Calculations on the neutral V(Y) defect in BaYZn2Ge2 (P6_3/mmc) (36-atom simulation cell) with r²SCAN+SOC yield an average DOS within approximately ±0.4 eV of the Fermi level of 0.399 states/eV per atom.

With DFT-r2SCAN, we obtain for Cu2Au6In (Immm) an average DOS within approximately ±0.4 eV of the Fermi level of 0.288 states/eV per atom.

With DFT-PBEsol, we obtain for the Cd(Ag) defect (site 1 of 3) in Sc6IrAg5 (Immm) (site fraction 1/10) an average DOS within approximately ±0.4 eV of the Fermi level of 0.829 states/eV per atom.

With rSCAN, we obtain for the H(O) defect (next to 2 Nb and 1 V) in VNbO4 (P-42_1m) (H doping level: 12.5%) an average DOS within approximately ±0.4 eV of the Fermi level of 0.246 states/eV per atom, a spin polarization P close to the Fermi level of 96.71 %, a total spin magnetic moment of the cell of 5 μB and a largest atomic spin magnetic moment of 2.121 μB.

Calculations on Pt4CoNi (P4/nmm) (sheared by +1.5% between the [110] and [001] axes) with DFT-HSE06 yield an average DOS within approximately ±0.4 eV of the Fermi level of 0.373 states/eV per atom, a spin polarization P close to the Fermi level of -16.47 %, a largest atomic spin magnetic moment of 2.439 μB, an E(ε) − E(0) of -5.729 meV atom⁻¹ and a stress in shear of 0.934 GPa.

With AM05, we obtain for Zr3Sc3Ru2Au4 (I4/mmm) an average DOS within approximately ±0.4 eV of the Fermi level of 0.793 states/eV per atom.

With r²SCAN+D3(BJ), we obtain for a neutral I-on-Ru antisite in RuI3 (P-31m) (24-atom cell) an average DOS within approximately ±0.4 eV of the Fermi level of 0.755 states/eV per atom, a spin polarization P close to the Fermi level of -43.88 %, a total spin magnetic moment of the cell of 3.949 μB and a largest atomic spin magnetic moment of 0.673 μB.

With DFT-HSE06, we obtain for VPdIr4 (C2/m) an average DOS within approximately ±0.4 eV of the Fermi level of 0.753 states/eV per atom.

Calculations on Y2Cu4As5 (I4/mmm) with MS-PBEl yield an average DOS within approximately ±0.4 eV of the Fermi level of 0.296 states/eV per atom.

With DFT-PBEsol, we obtain for the Be(Cr) defect in alpha-TiCr2 (site fraction 1/16) an average DOS within approximately ±0.4 eV of the Fermi level of 0.835 states/eV per atom.

Calculations on YLuAu4O8 (I-4) (on the lattice of YLuCu4O8) with DFT-r2SCAN yield an average DOS within approximately ±0.4 eV of the Fermi level of 0.501 states/eV per atom.

With WC, we obtain for Lu substituting for Ba (next to 12 Ba) in Ba3Sr (P-6m2) (1 in 27) an average DOS within approximately ±0.4 eV of the Fermi level of 1.495 states/eV per atom.

Calculations on the neutral Co(Sn) defect (6-fold site) in Co3Sn2 (R-3m) (30-atom simulation cell) with r²SCAN+rVV10 yield an average DOS within approximately ±0.4 eV of the Fermi level of 0.613 states/eV per atom, a spin polarization P close to the Fermi level of -37.70 %, a total spin magnetic moment of the cell of 30.05 μB and a largest atomic spin magnetic moment of 2.136 μB.

Calculations on TiNb5Ni6 (Immm) with DFT-r2SCAN yield an average DOS within approximately ±0.4 eV of the Fermi level of 0.959 states/eV per atom.

With AM05, we obtain for In2SnPb (F222) an average DOS within approximately ±0.4 eV of the Fermi level of 0.489 states/eV per atom and an excess enthalpy over a mechanical mixture of I41/amd InSn and I41/amd InPb of 4.758 meV atom⁻¹.

Calculations on a neutral Cr vacancy (site 1 of 2) in Ba2SrCr2O8 (R3m) (26-atom cell) with DFT-r2SCAN yield an average DOS within approximately ±0.4 eV of the Fermi level of 0.409 states/eV per atom and a largest atomic spin magnetic moment of 0.963 μB.